DFT results

AM05 run on bcc K finished: unit cell volume = 148.3 Å³, number of atoms in the cell = 2
PET-OMat-S (machine-learned potential) run on Cs2MgCdSb2 (P-4m2, no. 115) finished: conventional cell volume = 226.7 Å³, number of formula units Z = 1
r2SCAN run on ZnGeAsP (I212121, no. 24) finished: volume of the unit cell = 338.6 Å³, number of atoms in the cell = 16
revPBE run on hcp Pt finished: unit cell volume (2 atoms) = 31.86 Å³
PBEsol run on K3AgH4 (Imm2) finished: volume of the conventional unit cell = 303.1 Å³, number of atoms in the cell = 16
r²SCAN+rVV10 run on Ba2LaAg5Se6 (C2/m, no. 12) finished: cell volume (28 atoms) = 726.3 Å³, volume per atom = 25.94 Å³
r²SCAN+rVV10 run on BiAsSe3 (R3m, no. 160) finished: cell volume V (hexagonal axes) = 389.4 Å³, number of formula units Z = 3
PBE run on Au4GeSiSb4 (Amm2, no. 38) finished: unit-cell volume (20 atoms) = 492.2 Å³, volume per atom = 24.61 Å³
r2SCAN run on Zn2PN3 (Cmc21) finished: cell volume (24 atoms) = 250.6 Å³
PBE run on WZrSi2 (Pmc21, no. 26) finished: unit cell volume = 127.3 Å³, number of atoms in the cell = 8, volume per atom = 15.92 Å³
MACE-MPA-0 (machine-learned potential) run on KBa2BiO (P4/mmm) finished: unit cell volume (Z = 1) = 162.3 Å³
PET-MAD-S 1.6 (machine-learned potential) run on SrPb2Se3 (Immm, no. 71) finished: cell volume (12 atoms) = 359.5 Å³, volume per atom = 29.96 Å³